[r2SCAN] BaSrLaTaO6 [Cm]: conventional cell volume = 313.6 Å³, number of formula units Z = 2, volume per atom = 15.68 Å³